crystal, space group, case, functional, remark, result, experiment
Li₂ZnS₂, #156, -, "r²SCAN+rVV10, harmonic", -, ratio of the lowest phonon gap's upper edge to its lower (1 if there is no gap) by r2SCAN 1.16; zero-point energy by r2SCAN 46.7 meV per atom; vibrational entropy at 298 K by r2SCAN 125.5 J/(mol K), -
L12 Cu3Al, Pm-3m, -, PET-OMAD-S (machine-learned potential), -, lowest optical phonon at the zone centre (negative if imaginary) 160.0 cm⁻¹; mean linear thermal expansion coefficient at 300 K 21.72 10⁻⁶/K; mean Grüneisen parameter at 300 K 2.754; heat capacity at constant pressure at 300 K 98.12 J/(mol K); entropy at 298.15 K 124.56 J/(mol K), "Cu3Al (phase not stated): heat capacity 97.24 J/(mol K) (290 to 373 K, mean over 17-100 C)"
YMnAl₃, #221, -, PBEsol+DMFT, -, electronic heat capacity coefficient γ 4.960 mJ/(mol K²), -
Au₁₀ZnIn₆, #12, -, r2SCAN, -, energy above hull 71 meV/atom; cohesive energy 3.11 eV/atom; states at Fermi level 0.29 per eV per atom; unenhanced Sommerfeld coefficient 11.6 mJ/(mol K²); density 13.09 g/cm³; formation energy with spin-orbit coupling -0.160 eV/atom, -
CaRhBN, #129, -, r2SCAN, -, energy above hull 14 meV/atom; cohesive energy 5.63 eV/atom; states at Fermi level 0.24 per eV per atom; unenhanced Sommerfeld coefficient 2.24 mJ/(mol K²); density 5.37 g/cm³, -
Hf₄Ni₃Pt, #25, -, r2SCAN, -, energy above hull 17 meV/atom; cohesive energy 6.30 eV/atom; states at Fermi level 0.55 per eV per atom; unenhanced Sommerfeld coefficient 10.32 mJ/(mol K²); density 13.46 g/cm³; formation energy with spin-orbit coupling -0.671 eV/atom, -
Y₄GaSbN, #63, -, r2SCAN, -, energy above hull 85 meV/atom; cohesive energy 4.94 eV/atom; states at Fermi level 0.57 per eV per atom; unenhanced Sommerfeld coefficient 9.38 mJ/(mol K²); density 5.54 g/cm³; formation energy with spin-orbit coupling -1.135 eV/atom, -
Mo2NiPt8, C2/m, -, r2SCAN, -, energy above hull 51 meV/atom; cohesive energy 5.79 eV/atom; states at Fermi level 0.89 per eV per atom; unenhanced Sommerfeld coefficient 23.1 mJ/(mol K²); density 18.33 g/cm³; formation energy with spin-orbit coupling -0.205 eV/atom, -
Ba₆SeS₃Cl₂, #12, -, r²SCAN+rVV10, -, energy above hull 0.0 meV/atom; cohesive energy 4.72 eV/atom; states at Fermi level 0.33 per eV per atom; unenhanced Sommerfeld coefficient 9.2 mJ/(mol K²); density 4.55 g/cm³, -
VSn2S6, R-3, -, PBEsol+DMFT, -, electronic heat capacity coefficient γ 14.274 mJ/(mol K²), -
CaPd4CuGa2, R-3m, -, r2SCAN, -, energy above hull 88 meV/atom; cohesive energy 4.08 eV/atom; states at Fermi level 0.45 per eV per atom; unenhanced Sommerfeld coefficient 8.48 mJ/(mol K²); density 8.37 g/cm³, -
Co₂Ni₉As, #123, -1.6% biaxial strain parallel to (001), PBEsol+DMFT, -, electronic heat capacity coefficient γ 232.1 mJ/(mol K²), -
copper metaphosphate (CuP2O6), #15, -, r2SCAN, -, vibrational entropy (50 K) 11.7 J/(mol K); vibrational entropy (100 K) 38.7 J/(mol K); vibrational entropy (200 K) 96.3 J/(mol K); vibrational entropy (298 K) 145.8 J/(mol K); vibrational entropy (600 K) 263.7 J/(mol K); vibrational entropy (1000 K) 366.3 J/(mol K), -
Au₂Ga IMC, -, -, r2SCAN, -, volume change on forming from the elements -4.95 %; heat of formation -39.6 kJ/mol; energy above competing phases 2.64 kJ/mol, -
K₂Sb₄S₇, #15, -, r²SCAN+rVV10, -, vibrational entropy (50 K) 77 J/(mol K); vibrational entropy (100 K) 188 J/(mol K); vibrational entropy (200 K) 360 J/(mol K); vibrational entropy (298 K) 477 J/(mol K); vibrational entropy (600 K) 696 J/(mol K); vibrational entropy (1000 K) 859 J/(mol K), -
Pd₂ZrGa, #225, -, r2SCAN, -, energy above hull 52 meV/atom; cohesive energy 4.93 eV/atom; states at Fermi level 0.65 per eV per atom; unenhanced Sommerfeld coefficient 6.08 mJ/(mol K²); density 9.42 g/cm³, -
K₅Pu₃O₁₂, #189, -, r²SCAN+U, -, energy above hull 15 meV/atom; states at Fermi level 0.04 per eV per atom; unenhanced Sommerfeld coefficient 2.2 mJ/(mol K²); density 5.44 g/cm³; states at Fermi level with spin-orbit coupling 0.05 per eV per atom, -
Sr₂Pt₈As, #38, -, r2SCAN, -, energy above hull 0.0 meV/atom; cohesive energy 5.43 eV/atom; states at Fermi level 0.46 per eV per atom; unenhanced Sommerfeld coefficient 12.0 mJ/(mol K²); density 14.35 g/cm³; formation energy with spin-orbit coupling -0.675 eV/atom, -
Mn₄AuZnN₂, #38, -, r2SCAN, -, energy above hull 64 meV/atom; cohesive energy 3.84 eV/atom; states at Fermi level 0.24 per eV per atom; unenhanced Sommerfeld coefficient 4.56 mJ/(mol K²); density 8.57 g/cm³; formation energy with spin-orbit coupling -0.424 eV/atom, -
SmCo2P2, I4/mmm, -0.8% uniaxial strain along [001], PBEsol+DMFT, -, electronic heat capacity coefficient γ 33.595 mJ/(mol K²), -
Er2Pd2Pb, P4/mbm, -, r2SCAN, 4f levels left out, energy above hull 0.0 meV/atom; states at Fermi level 0.53 per eV per atom; unenhanced Sommerfeld coefficient 6.20 mJ/(mol K²); density 11.56 g/cm³; formation energy with spin-orbit coupling -0.921 eV/atom, -
Cs₂Tl₂Sb, #15, -, r²SCAN+rVV10, -, energy above hull 33 meV/atom; cohesive energy 2.17 eV/atom; states at Fermi level 0.07 per eV per atom; unenhanced Sommerfeld coefficient 0.80 mJ/(mol K²); density 6.30 g/cm³; formation energy with spin-orbit coupling -0.373 eV/atom, -
SrGa₂AlGe, #44, -, r2SCAN, -, energy above hull 106 meV/atom; cohesive energy 3.37 eV/atom; states at Fermi level 0.31 per eV per atom; unenhanced Sommerfeld coefficient 3.65 mJ/(mol K²); density 5.06 g/cm³, -
Nb₄ZnC₂, #63, -, r2SCAN, -, energy above hull 39 meV/atom; cohesive energy 6.57 eV/atom; states at Fermi level 0.41 per eV per atom; unenhanced Sommerfeld coefficient 6.72 mJ/(mol K²); density 7.88 g/cm³, -